{"compound": "tetragonal Ni2RhAl3", "space_group": "P4/mmm", "method": "r²SCAN", "atomic volume [Å3/atom]": 12.3}
{"compound": "Ba5SeS4", "space_group": "Immm", "method": "r2SCAN+rVV10 and r2SCAN", "valence-band Fröhlich constant": 3.01, "hole polaron stabilization energy [meV]": 93, "average LO phonon energy [meV]": 30}